DFT results

compound, symmetry, theory, result
Ni2CuAuSe8, C2/m, r²SCAN+rVV10, unit cell volume 480.1 Å³; number of atoms in the cell 24; volume per atom 20.00 Å³
C3H20N4O10, Fmm2, r²SCAN+D3(BJ)-ATM, unit cell volume (148 atoms) 1158 Å³; volume per atom 7.826 Å³
C15 Co2Nb, Fd-3m, revTPSS, unit cell volume (24 atoms) 294.7 Å³; volume per atom 12.28 Å³
wurtzite AlP, -, DFT-r2SCAN, unit cell volume 82.28 Å³; number of formula units Z 2
CoPtPd2Si5, P3m1, DFT-r2SCAN, unit cell volume 137.2 Å³; number of formula units Z 1
Rb5Cs3O4, Cm, DFT-PBEsol, unit cell volume 780.4 Å³; number of atoms in the cell 24
Pt12CrV3, Im-3m, DFT-r2SCAN, unit cell volume (32 atoms) 473.2 Å³; volume per atom 14.79 Å³
Ca2CI, P2/m, r²SCAN+rVV10, unit cell volume 214.5 Å³; number of formula units Z 2
Pt, Fm-3m, DFT-r2SCAN, unit cell volume (4 atoms) 61.17 Å³
Ga3YN4, I-42m, SevenNet-l3i5 (machine-learned potential), unit cell volume (Z = 2) 213.1 Å³
defect chalcopyrite Ga2HgSe4, -, CHGNet 0.3.0+D3(BJ) (machine-learned potential), unit cell volume 356.0 Å³; number of formula units Z 2
Ge3Si3N8, P-6, PET-OMat-S (machine-learned potential), unit cell volume 162.5 Å³; number of formula units Z 1
Rb2AuBrF8, Immm, r²SCAN+rVV10, unit cell volume 394.8 Å³; number of formula units Z 2; volume per atom 16.45 Å³
PtGe2, Pnnm, DFT-PBE, unit cell volume (Z = 2) 109.1 Å³; volume per atom 18.19 Å³
Al6ZnSiN8, P-42m, DFT-PBEsol, unit cell volume 167.2 Å³; number of formula units Z 1
Th2AsN2, P-3m1, rev-vdW-DF2, unit cell volume 102.7 Å³; number of atoms in the cell 5; volume per atom 20.54 Å³
CdCu2I4, Fmm2, DFT-r2SCAN, unit cell volume (Z = 4) 931.3 Å³
ZrSiO4, P-4m2, DFT-PBE, unit cell volume 63.77 Å³; number of atoms in the cell 6; volume per atom 10.63 Å³
Sn4Nb9C6, R-3m, DFT-r2SCAN, unit cell volume (hexagonal axes) 840.8 Å³; number of formula units Z 3; volume per atom 14.75 Å³
MgCd2ZnTe4, I-4, DFT-r2SCAN, unit cell volume 529.4 Å³; number of atoms in the cell 16
Ta3Nb3Mo2WMn3, Imm2, r²SCAN+rVV10, unit cell volume (Z = 2) 369.2 Å³
MnNaPO5, P-1, PET-OMat-S (machine-learned potential), unit cell volume 174.5 Å³; number of atoms in the cell 16; volume per atom 10.91 Å³
NiCo8, I4/mmm, r²SCAN+rVV10, unit cell volume 192.8 Å³; number of formula units Z 2; volume per atom 10.71 Å³
La2PI, R-3m, DFT-r2SCAN, "unit cell volume (hexagonal axes, 12 atoms) 379.6 Å³"